DFT results

Compound  Space group  Theory  Result
Br4Cu2RbTl  #23  r2SCAN+rVV10  electron effective mass along the c axis 2.4 mₑ; effective mass of electrons along the crystallographic a axis 2.5 mₑ; b-axis electron effective mass 3.4 mₑ
Br8CrRb3Tl3  #12  r2SCAN+U+rVV10  electron effective mass along the c axis 1.9 mₑ; b-axis electron effective mass 8.2 mₑ; electron effective mass m* parallel to the reciprocal axis a* 37 mₑ
O6PdTeY  #163  DFT (r2SCAN)  electron effective mass in the ab plane 5.7 mₑ
Cl3KTl2  #71  r2SCAN+rVV10  b-axis electron effective mass 0.47 mₑ; effective mass of electrons along the crystallographic a axis 0.53 mₑ; electron effective mass along the c axis 0.87 mₑ
Ca6F2IN3  #164  DFT (r2SCAN)  electron effective mass in the ab plane 0.50 mₑ; electron effective mass along the c axis 0.54 mₑ
C15H12ClN5O  P21  r2SCAN+rVV10  effective mass of electrons along the crystallographic a axis 2.2 mₑ; b-axis electron effective mass 3.4 mₑ
lithium praseodymium double tungstate  #2  DFT (r2SCAN)  electron effective mass me* at 13° to [1−1−1] 3.9 mₑ; electron effective mass me* at 16° to [101] 6.3 mₑ; me* at 20° from the (010) plane normal 17 mₑ
F4LiSnTl  #11  DFT (r2SCAN)  electron effective mass me* at 12° to [10−1] 1.2 mₑ; b-axis electron effective mass 1.3 mₑ; electron effective mass me* at 3° to [101] 2.2 mₑ
KO7P2Yb  #14  DFT (r2SCAN)  b-axis electron effective mass 22 mₑ
F6MoRb  #71  r2SCAN+U  effective mass of electrons along the crystallographic a axis 22 mₑ; b-axis electron effective mass 25 mₑ
Cl4GeKLi  #11  r2SCAN+rVV10  effective mass of electrons along the crystallographic a axis 0.29 mₑ; b-axis electron effective mass 13 mₑ
C16H12O  P-1  r2SCAN+rVV10  effective electron mass at 11° to the a direction 0.97 mₑ; electron effective mass me* at 3° to [01−1] 3.1 mₑ; electron effective mass me* at 10° to [1−1−1] 5.3 mₑ
Ba2S6ScTa  #166  DFT (r2SCAN)  electron effective mass in the ab plane 0.35 mₑ; electron effective mass along the c axis 0.28 mₑ
GeKRbS2Se  #12  r2SCAN+rVV10  b-axis electron effective mass 0.80 mₑ; electron effective mass me* at 19° to [101] 0.82 mₑ; electron effective mass me* at 5° to [10−1] 2.5 mₑ
dittmarite-type NH4NiPO4·H2O  -  r2SCAN+U+rVV10  electron effective mass along the c axis 23 mₑ
olivine-type GeLiO4Sc  -  DFT (r2SCAN)  effective mass of electrons along the crystallographic a axis 0.60 mₑ; b-axis electron effective mass 0.63 mₑ; electron effective mass along the c axis 0.80 mₑ